With r²SCAN, we obtain for La2Cu4GaSn3 (P-4m2) a theoretical E$_{g}$ (with SOC) of 0.00 eV. With HSE, we obtain for CsTmS2 (P63/mmc) a high-frequency dielectric constant ε$_{∞}$ of 4.54, a refractive index of 2.13, an optical anisotropy Δn of 0.088, a normal-incidence reflectivity from ε$_{∞}$ of 0.131 and an electronic part of the polarisability (α$_{el}$) of 14.3 Å³ per formula unit. With r²SCAN, we obtain for BaPdIn$_{4}$ (Pmma) an intensity reflection coefficient at 450 nm of 65 %, an intensity reflection coefficient at 550 nm of 66 %, an intensity reflection coefficient at 633 nm of 65 % and an intensity reflection coefficient at 650 nm of 64 %. Calculations on Mg$_{2}$Ag$_{7}$In$_{2}$ (Imm2) with r²SCAN yield an Ag 4d projected DOS at the Fermi level (states/eV per Ag atom) of 0.038, an In 5s projected DOS at the Fermi level (states/eV per In atom) of 0.075 and an In 5p projected DOS at the Fermi level (states/eV per In atom) of 0.65. Calculations on NiSi2O5 (Pbam) with r2SCAN+U yield a ΔH$_{f}$ of -2.58 eV/atom. Calculations on CdTe/HgCdTe (50% Hg) grown on CdTe(001) with HSE06+SOC yield a band offset CBM(Hg$_{0.5}$Cd$_{0.5}$Te) − CBM(CdTe) of -0.591 eV, a band offset VBM(CdTe) − VBM(Hg$_{0.5}$Cd$_{0.5}$Te) of -0.250 eV, a theoretical E$_{g}$(CdTe) of 1.266 eV and a theoretical E$_{g}$(Hg$_{0.5}$Cd$_{0.5}$Te) of 0.425 eV. With HSE, we obtain for the (10$\bar{2}$) surface of NaHSeO$_{4}$ (sodium biselenate) (P2$_{1}$/c) (terminated by a half layer of O, with H beneath, from the bulk band edges) a surface ionization potential (IP) of 9.33 eV. Calculations on layered Li$_{2}$MnO$_{3}$ (C2/m) with r2SCAN+U yield a bulk modulus B$_{0}$ of 127 GPa. With MS2, we obtain for W5B21 (P63/m) (remark: in the model cell's axes, which needn't be the real crystal's) an elastic modulus C$_{11}$ of 657 GPa, an elastic modulus C$_{12}$ of 111 GPa, an elastic modulus C$_{13}$ of 150 GPa, an elastic modulus C$_{33}$ of 555 GPa, an elastic modulus C$_{44}$ of 278 GPa and an elastic modulus C$_{66}$ of 273 GPa. Calculations on NiCu4Zn (C2/m) with r²SCAN yield a Re ε$_{r}$ at 633 nm wavelength of -12 and an Im(ε) at 633 nm of 18. With r²SCAN, we obtain for the (110) surface of Cu2ZnSiSe2S2 (C2) (ending in half a plane of Zn over Se and, on the other side, ending in half a plane of Zn over S) a γ$_{avg}$ of 0.55 J m⁻² and a half the trace of the mean surface stress tensor (tensile positive) of -0.3 N/m. With r2SCAN+rVV10, we obtain for Sr$_{3}$La$_{3}$YTe$_{8}$ (R$\bar{3}$m) an unscreened Drude plasma frequency ħω_p of 2.65 eV, a minimum unscreened plasma energy over polarizations of 2.57 eV, a lowest volume plasmon energy E$_{p}$ of 1.05 eV, an extent of the optically clear region above the plasmon energy of 0.28 eV, a total solar absorptance of an opaque surface of 75 % and a daylight transmittance of a 10 nm film of 86 %. With r²SCAN, we obtain for HoH$_{2}$ (holmium dihydride) (Fm$\bar{3}$m) a rigidity modulus of 61.1 GPa, an elastic modulus of 150 GPa, a Poisson's coefficient ν of 0.23, a D$_{calc}$ of 8.17 g/cc, a bulk modulus B of 91.1 GPa and a Ranganathan–Ostoja-Starzewski anisotropy index of 0.53. In experiments on it, the density is 8.04 g/cm³ (fluorite). Calculations on CuNiIrS$_{4}$ (Imma) with r²SCAN yield a second-order elastic constant C$_{44}$ of 57.9 GPa, a second-order elastic constant C$_{55}$ of 54.6 GPa and a second-order elastic constant C$_{66}$ of 43.2 GPa. Calculations on CuSBr (P-3m1) with r2SCAN+rVV10 yield a Fermi-level density of states of 0.30 per eV per atom. Calculations on LaNiCu (C2/m) with r²SCAN yield an atomic volume of 19.0 Å³/atom. With r²SCAN, we obtain for Sr$_{2}$Ga$_{2}$Al (C2/m) a mean imaginary dielectric constant ε₂ due to interband transitions at wavelengths of 800 to 2500 nm of 22. With r²SCAN, we obtain for CoPd$_{2}$Se$_{4}$ (C2/m) a Fermi-level density of states of 0.43 per eV per atom. With r2SCAN+rVV10, we obtain for Sr$_{2}$CaBiN (P4/mmm) a bulk modulus B$_{0}$ of 53 GPa. Calculations on HfTiAs$_{2}$ (P6$_{3}$mc) with r²SCAN yield a Hf 5d projected DOS at the Fermi level (states/eV per Hf atom) of 0.43, a Ti 3d projected DOS at the Fermi level (states/eV per Ti atom) of 1.00, an As 4s projected DOS at the Fermi level (states/eV per As atom) of 0.003 and an As 4p projected DOS at the Fermi level (states/eV per As atom) of 0.042. With HSE, we obtain for the CaYCuSe$_{2}$S (011) surface (Cmcm) (Cu-terminated, with Se beneath, from the bulk band edges) a conduction band minimum below the vacuum level of 4.22 eV. With HSE06+D3(BJ), we obtain for YInSe$_{3}$ (R3m) a theoretical lowest direct band-gap energy E$_{dir}$ of 1.530 eV. Calculations on CsBiF$_{6}$ (caesium hexafluorobismuthate) (R$\bar{3}$) with r²SCAN yield a number of electrons in occupied 2p states per F atom of 5.6 and a F 2p-band center vs. VBM (occupied states) of -0.87 eV. With r²SCAN, we obtain for Fe$_{4}$Ni$_{7}$Cu (P$\bar{1}$) an atomic volume of 11.1 Å³/atom. With r2SCAN+rVV10, we obtain for Ba$_{2}$Ni$_{2}$Zn (R$\bar{3}$m) a Ni quadrupolar coupling magnitude of 19.9 MHz, a highest NQR transition frequency for Ni of 9.96 MHz, a V$_{zz}$(Zn) of 8.61 ×10²¹ V/m², a quadrupole asymmetry parameter for zinc of 0.00, a Zn quadrupolar coupling magnitude of 25.4 MHz and a highest NQR transition frequency for Zn of 7.62 MHz. Calculations on C24H12Br2F8N6O2 (P-1) with r2SCAN+rVV10 yield an electron effective mass for density of states calculations of 14 m_0, a CB effective density of states at room temperature of 1.3e+21 per cm³, an energy separation between the two lowest conduction bands of 1.05 eV, an effective hole mass of 13 m_0, an effective hole mass for density of states calculations of 12 m_0 and a valence band effective density of states N$_{v}$ at room temperature of 1.1e+21 per cm³. Calculations on Eu$_{3}$GaO (Pm$\bar{3}$m) with r²SCAN yield an atomic volume of 24.2 Å³/atom. With r2SCAN+rVV10, we obtain for glassy 63.7ZrO$_{2}$-24.6TiO$_{2}$-11.7Y$_{2}$O$_{3}$ (mol%) (remark: a learned potential made the glass) a material density of 5.12 g/cc. With r²SCAN, we obtain for LiRh$_{2}$O$_{4}$ (P2$_{1}$/c) a theoretical minimum direct band gap of 0.41 eV. With r2SCAN+rVV10, we obtain for BaCaCdSb$_{2}$ (Cmc2$_{1}$) (temperature: 300 K) a cubic force at classical thermal amplitudes (% of harmonic) of 20, a 4ph percentage of the scattering rate of heat-carrying modes of 8 and a Wigner coherence term as a percentage of total κ$_{L}$ of 5. With HSE, we obtain for the (010) surface of BaAg2AlSe4 (I222) (10.7 Å film) an E$_{vac}$ − E$_{F}$ of 5.99 eV. Calculations on p-type conduction in SrSeO$_{3}$ (strontium selenite) (P2$_{1}$/m) with HSE06+SOC yield a thermopower S with 1e+18 carriers/cm³ at room temperature of 675 uV/K, a thermopower S with 1e+19 carriers/cm³ at room temperature of 477 uV/K, a thermopower S with 1e+20 carriers/cm³ at room temperature of 282 uV/K and a thermopower S with 1e+21 carriers/cm³ at room temperature of 110 uV/K.